DFT results

- Cs2CaMn2Te4 (C2/m): HSE06 total spin moment 0.00 μB per formula unit
- tetragonal calcium bromide chloride (P4/nmm, no. 129): r²SCAN net magnetic moment per formula unit 0.00 μB
- tetragonal Bi2RuScO6 (P4/mmm, no. 123): LDA+SOC total spin moment 0.06 μB per formula unit
- orthorhombic La6Zn2O6Te2Se3 (Imm2, no. 44): r²SCAN magnetic moment 0.00 μB per formula unit
- tetragonal Li2BeCO4 (I-4, no. 82): r²SCAN magnetic moment per formula unit 0.00 μB
- RbLi5O2F2 (C222): PBE magnetic moment per formula unit 0.00 μB
- trigonal Ac3Mg2NbO9 (P-3c1, no. 165): r²SCAN magnetic moment per formula unit 0.00 μB
- cubic Co4Ti3Fe (Im-3m, no. 229): optB88-vdW (remark: another spin order may be lower) magnetic moment per formula unit 5.24 μB
- CeScS2 (P-3m1): PBE total magnetic moment 1.14 μB per formula unit
- CaMgF4 (Cmc21): r²SCAN magnetic moment 0.00 μB/formula unit
- cubic Laves phase YIr2: r²SCAN magnetic moment 0.00 μB/formula unit
- orthorhombic Li2MnO2 (Immm, no. 71): r²SCAN (remark: not the ground state; doubtful: the run may have ended in a false, metastable or unconverged electronic or spin state) net magnetic moment 3.0 μB per formula unit
- cubic quadruple perovskite CaMn7O12: PBE magnetic moment 0.00 μB per formula unit
- rhombohedral antimony tribromide (R3, no. 146): r2SCAN+D3 total magnetic moment 0.00 μB per formula unit
- orthorhombic Ca2PdAu (Amm2, no. 38): r²SCAN total magnetic moment 0.00 μB/formula unit
- trigonal CrGaF6 (P3, no. 143): vdW-DF2 (remark: another spin order may be lower) total spin moment per formula unit 3.00 μB
- tetragonal AgPN2 (I-42d, no. 122): HSE06 net magnetic moment per formula unit 0.00 μB
- Bi7Ru16SbO48 (P-31m): r²SCAN total spin moment 0.00 μB per formula unit
- orthorhombic Sc3RhZn2 (Cmmm, no. 65): r²SCAN net magnetic moment 0.00 μB per formula unit
- trigonal CaMn2Sb2 (P-3m1, no. 164): WC (remark: not the ground state) magnetic moment 8.62 μB per formula unit
- tetragonal Ti4ZnSi7 (I-4m2, no. 119): r²SCAN magnetic moment 0.00 μB per formula unit
- trigonal Co9AuSn2 (P-3m1, no. 164): PBEsol (remark: another spin order may be lower) magnetic moment 12.44 μB per formula unit
- cubic cobalt diselenide: LDA net magnetic moment per formula unit 0.00 μB
- tetragonal CoNiHg2 (P4/mmm, no. 123): r²SCAN (remark: not the ground state) net magnetic moment 1.77 μB/formula unit
- MgZnSi2N4 (Pc): r²SCAN magnetic moment 0.00 μB per formula unit
- orthorhombic CoAlO4 (Cmmm, no. 65): r²SCAN (remark: another spin order may be lower) net magnetic moment per formula unit 2.00 μB
- Ag2Ni3SbO8 (R-3m): PBEsol (remark: another spin order may be lower) magnetic moment per formula unit 3.00 μB
- rhombohedral BAsO3 (R3, no. 146): r2SCAN+rVV10 net moment per formula unit 0.00 μB
- orthorhombic TaMnNi3Rh3 (Amm2, no. 38): r²SCAN (remark: another spin order may be lower) magnetic moment 5.67 μB/formula unit
- monoclinic Hf5N4Te4 (P2/m, no. 10): PBEsol net moment 0.00 μB/formula unit
- tetragonal Ni5Be2H2 (P4/mmm, no. 123): r²SCAN (remark: the magnetic order is undecided) total magnetic moment 0.26 μB/formula unit
- orthorhombic Fe3CoPtNi (Amm2, no. 38): PBEsol (remark: another spin order may be lower) net magnetic moment per formula unit 10.6 μB